1. orthorhombic YF3, at 300 K: r2SCAN frequency below which heat is carried (50%) 83 cm-1, frequency below which heat is carried (90%) 228 cm-1
2. ThCu2P2 in P-3m1, at 300 K: r2SCAN frequency below which heat is carried (50%) 69 cm-1, frequency below which heat is carried (90%) 107 cm-1
3. CaSn2O3 in Pnma, orthorhombic, at 300 K: r2SCAN+rVV10 frequency below which heat is carried (50%) 37 cm-1, frequency below which heat is carried (90%) 131 cm-1
4. Ga2TaSbO8 in Cmmm, at 600 K: r2SCAN frequency below which heat is carried (50%) 95 cm-1, frequency below which heat is carried (90%) 284 cm-1
5. BiHfIrO6 in P-31c, trigonal, at 300 K: r2SCAN frequency below which heat is carried (50%) 45 cm-1, frequency below which heat is carried (90%) 249 cm-1
6. double perovskite Ba2MnMoO6, at 600 K: r2SCAN+U frequency below which heat is carried (50%) 73 cm-1, frequency below which heat is carried (90%) 232 cm-1
7. PtF4 in Fdd2, orthorhombic, at 300 K: r2SCAN frequency below which heat is carried (50%) 38 cm-1, frequency below which heat is carried (90%) 113 cm-1
8. 2H-AgGaO2, at 600 K: r2SCAN frequency below which heat is carried (50%) 94 cm-1, frequency below which heat is carried (90%) 252 cm-1